Calculated properties

[r2SCAN] Pd-Cu-Al compound PdCu6Al7 (No. 10): average of the 8 shortest interatomic distances from the Pd site = 2.620 Å